Simulation summary

Within DFT-LDA, HfS$_{2}$(001) surface (space group No. 227) (10.2 Å film) is found to have a surface electron affinity (EA) of 5.38 eV.
Experiment gives undoped AgAlTe2 (chalcopyrite, I-42d) a band gap of 2.2 eV. Within HSE06 hybrid DFT, a substitutional Lu impurity at the Ag site (Lu$_\text{Ag}$) in AgAlTe$_{2}$ (space group No. 122) (1 in 10) (remark: doubtful: the k-mesh, or the interpolation on it, may be too coarse) is found to have a calculated maximum gap around the Fermi energy of 1.801 eV, a total magnetic moment per cell of 0.000 μB and a largest local spin magnetic moment μ$_{spin}$ of 0.000 μB.
Nb$_{3}$V$_{2}$Cr (space group No. 65) was studied in HSE06 hybrid DFT, where its lowest Γ-point phonon frequency excluding acoustic modes (imaginary reported as negative) equals 115.4 cm^-1.
Ca$_{3}$ZnO$_{4}$ (space group No. 31) was studied in r2SCAN meta-GGA, where its ratio of bulk to shear moduli (K/G) equals 3.09, its compressional wave velocity equals 6.31 km s⁻¹, its transverse sound velocity equals 3.00 km s⁻¹, its average sound velocity equals 3.37 km s⁻¹, its θ$_{D}$ equals 406 K and its κ$_{L}$,min equals 1.1 W/(m K).